Task: estimate the r2SCAN with HSE06 band edges result for the point defect F_O in triclinic BiZn2VO6 in P-1, No. 2 (2i site at (0.36, 0.19, 0.49)) (remark: further charges may be stable).
Answer: (0/+) CTL above the VBM 3.21 eV and (0/+) CTL below the CBM 0.83 eV

Q: What does rVV10 give for Bi2Te3-type In2Te3 (+1.5% [11-20] uniaxial strain)?
A: The D(E) averaged from about 0.2 eV below to about 0.2 eV above EF is 0.326 states/eV per atom, the E(ε) − E(0) is 1.012 meV per atom and the uniaxial stress σ (positive in tension) is 0.667 GPa.

Task: estimate the DFT (r2SCAN) result for trigonal BaPdRhO6 in P312, No. 149 (300 K).
Answer: median heat-carrier speed in the most thermally conductive direction 2.0 km/s and median relaxation time of heat-carrying phonons along the highest-κ direction 5.7 ps

Task: estimate the DFT (r2SCAN) result for tetragonal FePd12Sb3 in P4/mmm, No. 123.
Answer: Fe local moment 3.59 μ_B